CdAlAsSe (space group R3m) was studied in r2SCAN meta-GGA, where its powder d$_{eff}$ equals 26.7 pm/V, its largest second-harmonic generation d coefficient for all-parallel polarisations equals 41.0 pm/V and its Miller δ equals 0.101 pm/V. AlPS$_{4}$ (space group #82) was studied in r2SCAN meta-GGA, where its powder d$_{eff}$ equals 11.2 pm/V, its largest second-harmonic generation d coefficient for all-parallel polarisations equals 15.3 pm/V and its Miller δ equals 0.214 pm/V. Within r2SCAN meta-GGA, Sr$_{2}$NO$_{6}$H$_{3}$ (space group #189) is found to have a powder d$_{eff}$ of 0.33 pm/V, a largest second-harmonic generation d coefficient for all-parallel polarisations of 0.48 pm/V and a Miller δ of 0.068 pm/V. MgCu$_{2}$SiTe$_{3}$S (space group #8) was studied in r2SCAN meta-GGA, where its powder d$_{eff}$ equals 51.8 pm/V, its largest second-harmonic generation d coefficient for all-parallel polarisations equals 87.1 pm/V and its Miller δ equals 0.123 pm/V. ZrZnCu$_{2}$S$_{4}$ (space group #121) was studied in r2SCAN meta-GGA, where its powder d$_{eff}$ equals 32.6 pm/V, its largest second-harmonic generation d coefficient for all-parallel polarisations equals 44.5 pm/V and its Miller δ equals 0.089 pm/V. Within r2SCAN meta-GGA, MoCaSr$_{2}$O$_{6}$ (space group #59) is found to have a powder d$_{eff}$ of 0.00 pm/V and a largest second-harmonic generation d coefficient for all-parallel polarisations of 0.00 pm/V. GaMgON (space group #29) was studied in r2SCAN meta-GGA, where its powder d$_{eff}$ equals 0.40 pm/V, its largest second-harmonic generation d coefficient for all-parallel polarisations equals 0.57 pm/V and its Miller δ equals 0.014 pm/V. Within r2SCAN meta-GGA, SnAu$_{2}$S$_{3}$ (space group #36) is found to have a powder d$_{eff}$ of 17.0 pm/V, a largest second-harmonic generation d coefficient for all-parallel polarisations of 25.4 pm/V and a Miller δ of 0.096 pm/V.